Calculated properties

crystal & space group & theory & remark & result \\
\hline
Sc2VZnN & P4/mmm & GGA-PBEsol & - & unit cell volume 74.27 Å³; number of formula units Z 1; volume per atom 14.85 Å³ \\
CaAg2In & I4/mmm & optB88-vdW & - & volume of the conventional unit cell 174.2 Å³; number of atoms in the cell 8 \\
BaGeAs2O8 & C2/m & SevenNet-l3i5+D3(BJ) (machine-learned potential) & - & unit cell volume (Z = 2) 341.1 Å³ \\
Nb2CoOsSn2 & I-42d & r2SCAN meta-GGA & - & unit cell volume (24 atoms) 453.6 Å³; volume per atom 18.90 Å³ \\
ordered ZnS0.75Se0.25 & P3m1 & Stillinger-Weber (force field) & - & volume of the unit cell 164.8 Å³; number of atoms in the cell 8; volume per atom 20.60 Å³ \\
SrPbRu2O6 & P4/mmm & SevenNet-0 (machine-learned potential) & - & volume of the conventional unit cell (10 atoms) 127.1 Å³; volume per atom 12.71 Å³ \\
VSiC2 & P3m1 & MACE-MPA-0 (machine-learned potential) & - & volume of the conventional unit cell (Z = 1) 44.24 Å³ \\
Ni7Cu2 & P-62m & MACE-MPA-0 (machine-learned potential) & - & cell volume V (Z = 1) 100.2 Å³; volume per atom 11.13 Å³ \\
Ti10GaSb6 & P-31m & r2SCAN meta-GGA & - & unit cell volume (17 atoms) 311.8 Å³ \\
Mg5FeNi2O8 & P4/mmm & r2SCAN+rVV10 & not the ground state & unit-cell volume (16 atoms) 148.6 Å³ \\
Sr3ZrTiRuO9 & P3m1 & optB88-vdW & - & unit cell volume (Z = 1) 194.0 Å³; volume per atom 12.93 Å³ \\
Ti3Mo4 & I4/mmm & PET-OMat-S (machine-learned potential) & - & cell volume 225.3 Å³; number of atoms in the cell 14; volume per atom 16.09 Å³ \\
hexagonal-diamond germanium & P63/mmc & GGA-PBE & - & cell volume 95.80 Å³; number of atoms in the cell 4 \\
TiGe & I41/amd & r2SCAN meta-GGA & - & unit-cell volume (Z = 8) 256.5 Å³; volume per atom 16.03 Å³ \\
Ga3AlNP3 & Pmm2 & PBEsol0 & - & conventional cell volume (8 atoms) 139.4 Å³; volume per atom 17.43 Å³ \\
Hf2Zr2C3P & R-3m & optB88-vdW & - & conventional cell volume (hexagonal axes) 340.6 Å³; number of formula units Z 3 \\
LaScAg2F8 & I4/mmm & SevenNet-0 (machine-learned potential) & - & volume of the conventional unit cell 355.2 Å³; number of atoms in the cell 24 \\
In2GeS & R-3m & PET-MAD-S 1.6 (machine-learned potential) & - & conventional cell volume (hexagonal axes, 12 atoms) 269.8 Å³ \\
Ca2Ag3ZnGa4 & P-4m2 & r2SCAN meta-GGA & - & unit-cell volume 201.7 Å³; number of formula units Z 1 \\
Cu5O4F & P-1 & HSE06 hybrid DFT & - & unit cell volume 251.6 Å³; number of atoms in the cell 20; volume per atom 12.58 Å³ \\
Sr3Mn3Mo2O12 & P1 & r2SCAN+U & - & cell volume 248.2 Å³; number of formula units Z 1 \\
TaNb2Mo5 & I4/mmm & GGA-PBEsol & - & unit cell volume (16 atoms) 257.3 Å³ \\
SrPd4Bi2 & P42/mnm & r2SCAN meta-GGA & - & cell volume (14 atoms) 300.2 Å³ \\
Eu2Pd3Si & R-3m & r2SCAN meta-GGA & - & conventional cell volume (hexagonal axes) 341.8 Å³; number of formula units Z 3 \\